Calculated properties

| Formula | Symmetry | Theory | Result |
|---|---|---|---|
| Mg₂Pt₃Zn₄ | C2/m, no. 12 | DFT (r2SCAN) | Bader volume averaged over Mg sites 5.2 Å^3; Bader volume averaged over Pt sites 22.8 Å^3; Bader volume averaged over Zn sites 13.6 Å^3 |
| La₂PdAg₃Sn₄ | P-4m2, no. 115 | DFT (r2SCAN) | Bader volume averaged over La sites 24.9 Å^3; Bader volume averaged over Pd sites 22.7 Å^3; Bader volume averaged over Ag sites 22.7 Å^3; Bader volume averaged over Sn sites 25.4 Å^3 |
| Y3As2Se | P-3m1 | DFT (r2SCAN) | Bader volume averaged over Y sites 15.8 Å^3; Bader volume averaged over As sites 33.3 Å^3; Bader volume averaged over Se sites 33.1 Å^3 |
| CsCl₅ | C2/m, no. 12 | r²SCAN+rVV10 | Bader volume averaged over Cs sites 38.6 Å^3; Bader volume averaged over Cl sites 28.3 Å^3 |
| Y₅AsSe₄ | Immm, no. 71 | DFT (r2SCAN) | Bader volume averaged over Y sites 16.1 Å^3; Bader volume averaged over As sites 33.2 Å^3; Bader volume averaged over Se sites 31.7 Å^3 |
| antifluorite Be2B | Fm-3m | DFT (r2SCAN) | Bader volume averaged over Be sites 1.9 Å^3; Bader volume averaged over B sites 20.0 Å^3 |
| Cs₂PtTe₂ | Immm, no. 71 | r²SCAN+rVV10 | Bader volume averaged over Cs sites 38.5 Å^3; Bader volume averaged over Pt sites 28.5 Å^3; Bader volume averaged over Te sites 40.9 Å^3 |
| RbPtPaS3 | Cmcm | r²SCAN+rVV10 | Bader volume averaged over Rb sites 25.9 Å^3; Bader volume averaged over Pt sites 21.2 Å^3; Bader volume averaged over Pa sites 18.5 Å^3; Bader volume averaged over S sites 26.4 Å^3 |
| TlFeF₆ | P-31c, no. 163 | r²SCAN+U | Bader volume averaged over Tl sites 14.8 Å^3; Bader volume averaged over Fe sites 7.2 Å^3; Bader volume averaged over F sites 14.6 Å^3 |
| Sc₃Zn₃Ga | Imm2, no. 44 | DFT (r2SCAN) | Bader volume averaged over Sc sites 13.0 Å^3; Bader volume averaged over Zn sites 22.5 Å^3; Bader volume averaged over Ga sites 22.0 Å^3 |
| YbOsB₂ | Pnma, no. 62 | DFT (r2SCAN) | Bader volume averaged over Yb sites 13.0 Å^3; Bader volume averaged over Os sites 17.8 Å^3; Bader volume averaged over B sites 8.6 Å^3 |
| P-Cu₂WS₄ | - | r²SCAN+rVV10 | Bader volume averaged over Cu sites 13.3 Å^3; Bader volume averaged over W sites 14.2 Å^3; Bader volume averaged over S sites 27.4 Å^3 |
| Sr3Cu2Ga4 | C2/m | DFT (r2SCAN) | Bader volume averaged over Sr sites 20.7 Å^3; Bader volume averaged over Cu sites 21.8 Å^3; Bader volume averaged over Ga sites 27.0 Å^3 |
| CaSc₅Au₆ | Immm, no. 71 | DFT (r2SCAN) | Bader volume averaged over Ca sites 12.8 Å^3; Bader volume averaged over Sc sites 11.2 Å^3; Bader volume averaged over Au sites 28.4 Å^3 |
| Li4SrN2 | I41/amd | DFT (r2SCAN) | Bader volume averaged over Li sites 3.7 Å^3; Bader volume averaged over Sr sites 20.9 Å^3; Bader volume averaged over N sites 30.6 Å^3 |
| RbK₂LiPb₄ | Cmcm, no. 63 | DFT (r2SCAN) | Bader volume averaged over Rb sites 34.3 Å^3; Bader volume averaged over K sites 25.5 Å^3; Bader volume averaged over Li sites 4.5 Å^3; Bader volume averaged over Pb sites 52.2 Å^3 |
| SrMgF4 | P21 | DFT (r2SCAN) | Bader volume averaged over Sr sites 16.4 Å^3; Bader volume averaged over Mg sites 4.4 Å^3; Bader volume averaged over F sites 14.6 Å^3 |
| Zr₃RhAu₂Zn₃ | P-62m, no. 189 | DFT (r2SCAN) | Bader volume averaged over Zr sites 14.4 Å^3; Bader volume averaged over Rh sites 20.2 Å^3; Bader volume averaged over Au sites 24.1 Å^3; Bader volume averaged over Zn sites 15.3 Å^3 |
| Ba5ScSe6 | C2/m | r²SCAN+rVV10 | Bader volume averaged over Ba sites 28.3 Å^3; Bader volume averaged over Sc sites 12.6 Å^3; Bader volume averaged over Se sites 39.4 Å^3 |
| Nb₄VB₆ | Cmmm, no. 65 | DFT (r2SCAN) | Bader volume averaged over Nb sites 12.8 Å^3; Bader volume averaged over V sites 8.8 Å^3; Bader volume averaged over B sites 9.2 Å^3 |
| Ti6Rh2Al | C2/m | DFT (r2SCAN) | Bader volume averaged over Ti sites 13.3 Å^3; Bader volume averaged over Rh sites 23.8 Å^3; Bader volume averaged over Al sites 13.8 Å^3 |
| Ga₂(SO₄)(TeO₃)(OH)₂ | P2₁/m, no. 11 | r²SCAN+rVV10 | Bader volume averaged over Ga sites 6.8 Å^3; Bader volume averaged over H sites 2.5 Å^3; Bader volume averaged over Te sites 17.0 Å^3; Bader volume averaged over S sites 3.6 Å^3; Bader volume averaged over O sites 14.2 Å^3 |
| CuAg7 | R-3m | DFT (r2SCAN) | Bader volume averaged over Cu sites 13.4 Å^3; Bader volume averaged over Ag sites 17.1 Å^3 |
| Sr₂Bi₃V₃O₁₄ | P-1, no. 2 | DFT (r2SCAN) | Bader volume averaged over Sr sites 17.1 Å^3; Bader volume averaged over Bi sites 19.1 Å^3; Bader volume averaged over V sites 7.5 Å^3; Bader volume averaged over O sites 15.5 Å^3 |